First-principles data

According to r2SCAN+rVV10 shifted to the HSE06 gap, CICl2F3 [No. 64] has a n (E ∥ a, λ = 589 nm) of 1.59, a refractive index nb at 589 nm of 2.39 and a n (E ∥ c, λ = 589 nm) of 1.91.
At the r2SCAN+U shifted to the HSE06 gap level, Li2NiMnTi2O8 [No. 12] shows a refractive index approximately perpendicular to (001) at a wavelength of 589 nm of 2.17, a refractive index nb at 589 nm of 2.30 and a refractive index n at 6° from [100] (λ = 589 nm) of 2.33.
According to r2SCAN shifted to the HSE06 gap, CsBa2Ni2H11 [No. 139] has a no(589 nm) of 2.39 and a n (E ∥ c, λ = 589 nm) of 3.07.
According to r2SCAN+U shifted to the HSE06 gap, HgZnNiF6 [No. 163] has a no(589 nm) of 1.64 and a n (E ∥ c, λ = 589 nm) of 1.63.
At the r2SCAN+rVV10 shifted to the HSE06 gap level, RbEuCl3 [R3c] shows a no(589 nm) of 1.66 and a n (E ∥ c, λ = 589 nm) of 1.65.
According to r2SCAN+U shifted to the HSE06 gap, LiPbMnO4 [No. 74] has a n (E ∥ a, λ = 589 nm) of 2.27, a refractive index nb at 589 nm of 2.23 and a n (E ∥ c, λ = 589 nm) of 2.07.
According to r2SCAN+rVV10 shifted to the HSE06 gap, C17H23Cl2N3O2Zn [P1] has a 589 nm refractive index for polarization 44° off the c-axis of 1.59, a refractive index n at 27° from [100] (λ = 589 nm) of 1.78 and a principal refractive index at 589 nm (14° from b) of 1.85.
At the r2SCAN+rVV10 shifted to the HSE06 gap level, C2H8CdN4O8Re2S2 [P-1] shows a 589 nm refractive index for polarization 31° off the c-axis of 1.89, a principal refractive index at 589 nm (39° from b) of 1.99 and a refractive index n at 58° from [100] (λ = 589 nm) of 2.03.
At the r2SCAN+rVV10 shifted to the HSE06 gap level, IrBr2Cl [C2/m] shows a 589 nm refractive index for polarization 32° off the c-axis of 2.26, a refractive index nb at 589 nm of 2.46 and a refractive index n at 14° from [100] (λ = 589 nm) of 2.54.
At the r2SCAN+rVV10 shifted to the HSE06 gap level, GdO(IO3) [Pca21] shows a n (E ∥ a, λ = 589 nm) of 2.18, a refractive index nb at 589 nm of 2.12 and a n (E ∥ c, λ = 589 nm) of 2.16.
At the r2SCAN+rVV10 shifted to the HSE06 gap level, Rb3VTe3Se [No. 160] shows a no(589 nm) of 2.84 and a n (E ∥ c, λ = 589 nm) of 2.76.
At the r2SCAN+rVV10 shifted to the HSE06 gap level, SrCa2Bi2 [No. 164] shows a no(589 nm) of 4.20 and a n (E ∥ c, λ = 589 nm) of 4.36.
At the r2SCAN shifted to the HSE06 gap level, Sc2Se3 [No. 2] shows a 589 nm refractive index for polarization 21° off the c-axis of 3.18, a refractive index n at 25° from [100] (λ = 589 nm) of 3.23 and a principal refractive index at 589 nm (14° from b) of 3.24.
At the r2SCAN+rVV10 shifted to the HSE06 gap level, Rb2CdSnTe4 [No. 121] shows a no(589 nm) of 2.90 and a n (E ∥ c, λ = 589 nm) of 3.31.
At the r2SCAN shifted to the HSE06 gap level, NaCd2AlF8 [No. 65] shows a n (E ∥ a, λ = 589 nm) of 1.45, a refractive index nb at 589 nm of 1.44 and a n (E ∥ c, λ = 589 nm) of 1.46.
At the r2SCAN shifted to the HSE06 gap level, RbYF4 [No. 63] shows a n (E ∥ a, λ = 589 nm) of 1.40, a refractive index nb at 589 nm of 1.42 and a n (E ∥ c, λ = 589 nm) of 1.40.
According to r2SCAN+rVV10 shifted to the HSE06 gap, K2SrSnTe4 [No. 121] has a no(589 nm) of 2.92 and a n (E ∥ c, λ = 589 nm) of 2.99.
According to r2SCAN shifted to the HSE06 gap, Ba6Ti2Nb10Si8O51 [P1] has a 589 nm refractive index for polarization 29° off the c-axis of 1.98, an index of refraction at 589 nm approximately perpendicular to the bc-plane of 1.98 and a principal refractive index at 589 nm (36° from b) of 2.04.
At the r2SCAN shifted to the HSE06 gap level, Sr3Mg2Cu2As4 [No. 164] shows a no(589 nm) of 3.60 and a n (E ∥ c, λ = 589 nm) of 3.30.
At the r2SCAN+U+rVV10 shifted to the HSE06 gap level, RbAgMnCl6 [No. 5] shows a refractive index n at 19° from [100] (λ = 589 nm) of 1.49, a 589 nm refractive index for polarization 25° off the c-axis of 2.05 and a refractive index nb at 589 nm of 2.13.
According to r2SCAN+rVV10 shifted to the HSE06 gap, FeIn2S4 [No. 121] has a no(589 nm) of 2.42 and a n (E ∥ c, λ = 589 nm) of 2.47.
At the r2SCAN+rVV10 shifted to the HSE06 gap level, TeOF2 [No. 29] shows a n (E ∥ a, λ = 589 nm) of 1.88, a refractive index nb at 589 nm of 1.80 and a n (E ∥ c, λ = 589 nm) of 1.93.
At the r2SCAN shifted to the HSE06 gap level, K3InF7 [No. 8] shows a refractive index n at 18° from [100] (λ = 589 nm) of 1.40, a 589 nm refractive index for polarization 58° off the c-axis of 1.44 and a refractive index nb at 589 nm of 1.55.
According to r2SCAN shifted to the HSE06 gap, LiCeOTe [No. 129] has a no(589 nm) of 2.29 and a n (E ∥ c, λ = 589 nm) of 2.23.
According to r2SCAN+U+rVV10 shifted to the HSE06 gap, LiTi3Cl8 [No. 8] has a refractive index nb at 589 nm of 1.11, a refractive index at 589 nm normal to the ab plane of 1.85 and a n (E ∥ a, λ = 589 nm) of 2.03.
According to r2SCAN shifted to the HSE06 gap, NaGd2RuO6 [P21/c] has a 589 nm refractive index for polarization 9° off the c-axis of 2.31, an index of refraction at 589 nm approximately perpendicular to the bc-plane of 2.36 and a refractive index nb at 589 nm of 2.38.
According to r2SCAN shifted to the HSE06 gap, ordered Hf0.25Zr0.75O2 [No. 121] has a no(589 nm) of 2.22 and a n (E ∥ c, λ = 589 nm) of 2.11.
According to r2SCAN+rVV10 shifted to the HSE06 gap, Gd2H2ICl3 [No. 156] has a no(589 nm) of 2.09 and a n (E ∥ c, λ = 589 nm) of 2.00.
According to r2SCAN+rVV10 shifted to the HSE06 gap, Cs3Sc2NpTe6 [No. 12] has a refractive index at 589 nm normal to the ab plane of 2.72, a refractive index n at 9° from [100] (λ = 589 nm) of 3.17 and a principal refractive index at 589 nm (9° from b) of 3.37.
At the r2SCAN+U shifted to the HSE06 gap level, Sr2BiFeO6 [No. 14] shows a refractive index n at 6° from [100] (λ = 589 nm) of 2.48, a refractive index nb at 589 nm of 2.49 and a refractive index approximately perpendicular to (001) at a wavelength of 589 nm of 2.60.
At the r2SCAN shifted to the HSE06 gap level, Li4Ba3P4 [No. 71] shows a n (E ∥ a, λ = 589 nm) of 3.02, a refractive index nb at 589 nm of 3.22 and a n (E ∥ c, λ = 589 nm) of 3.05.
According to r2SCAN shifted to the HSE06 gap with spin–orbit coupling, K3TaPo3Se [No. 160] has a no(589 nm) of 2.79 and a n (E ∥ c, λ = 589 nm) of 2.67.